At the r2SCAN level, SrZnBiH (P3m1) shows an average volume per atom of 23 Å^3/atom.
According to evGW0, SrLaAlTiO6 (F-43m) has a computed energy band gap of 5.4 eV.
At the r2SCAN level, BaCa2PtO5 (Immm) shows an electron DOS effective mass of 1.1 m_0, a N_c at 300 K of 2.7e+19 cm^-3, an energy separation between the two lowest conduction bands of 2.21 eV, a m_h* of 1.5 m_0, a density of states effective mass of holes of 4.2 m_0 and a N_V (300 K) of 2.1e+20 cm^-3.
According to r2SCAN+rVV10, CsPbBrCl2 (P4/mbm) has an EFG V_zz (Br) of 17.8 ×10²¹ V/m², an asymmetry parameter η of the Br EFG tensor of 0.00, a Br quadrupolar coupling magnitude of 133 MHz, a highest pure quadrupole resonance frequency of bromine of 66.6 MHz, an EFG V_zz (Cl) of 7.86 ×10²¹ V/m² and an asymmetry parameter η of the Cl EFG tensor of 0.09.
At the r2SCAN level, MnAuAl2 (P4/mmm) shows an average volume per atom of 15 Å^3/atom.
At the MACE-MPA-0 (machine-learned potential) level, ScGa3Al3N7 (Cm) (-4.5% uniaxial strain along [010], other dimensions held) shows an energy relative to the unstrained structure of 25.29 meV per atom and a stress along the uniaxial loading direction (positive for tension) of -16.13 GPa.
At the r2SCAN level, the (11-20) surface of Zr2RuAl3 (P63/mmc) shows a γ_surf of 1.9 J/m².
At the r2SCAN level, the (1 1 0) face of cubic perovskite EuPdH3 (terminated by half a plane of H over EuPdH) shows a γ_surf of 0.8 J/m².
At the r2SCAN+rVV10 shifted to the HSE06 gap level, TlLaSe2 (P63/mmc) shows a computed energy difference ΔE (absorption onset minus band gap) of 0.88 eV, a lowest photon energy with direct absorption coefficient α_dir ≥ 10 μm⁻¹ of 3.54 eV, an optical absorption coefficient for vertical transitions at a wavelength of 589 nm of 0.00 per μm and a maximum theoretical PV efficiency for a 0.5-micrometer-thick absorber (direct absorption only) of 2.8 %.
At the r2SCAN+rVV10 level, RbK2GaSb2 (Ibam) shows an average Bader charge of Rb of 0.71 e, an average Bader charge of K of 0.76 e, an average Bader charge of Ga of 0.25 e and an average Bader charge of Sb of -1.24 e.
According to PBEsol, VAg3Au (Cmcm) (remark: not the ground state; doubtful) has a bulk modulus B of 148 GPa.
According to r2SCAN, Zr2AgZn (P4/mmm) has an EFG V_zz (Zr) of -0.12 ×10²¹ V/m², an asymmetry parameter η of the Zr EFG tensor of 0.00, a Zr quadrupolar coupling magnitude of 0.522 MHz, a highest pure quadrupole resonance frequency of zirconium of 0.157 MHz, an EFG V_zz (Ag) of -4.19 ×10²¹ V/m² and an asymmetry parameter η of the Ag EFG tensor of 0.00.